DFT results

formula & symmetry & functional & linear absorption coefficient (direct transitions, 589 nm) [per μm] & theoretical maximum power conversion efficiency of a 0.5 μm thick solar cell from direct absorption [%] \\
\hline
CoThSb & F-43m & r2SCAN shifted to the HSE06 gap & 72 & 14.9 \\
Ta3AgBa4O12 & Im-3m & r2SCAN shifted to the HSE06 gap & 0.00 & 4.6 \\
pyrite-type PtAs2 & - & r2SCAN shifted to the HSE06 gap & 40 & 9.4 \\
Cs2ReI6 & Fm-3m & r2SCAN+rVV10 shifted to the HSE06 gap & 0.057 & 14.2 \\
ordered In0.875Ga0.125P & F-43m & r2SCAN+rVV10 shifted to the HSE06 gap & 3.7 & 30.0 \\
GaPdZrLi & F-43m & r2SCAN shifted to the HSE06 gap & 65 & 18.2 \\
PtSbP & P213 & r2SCAN shifted to the HSE06 gap & 47 & 16.0 \\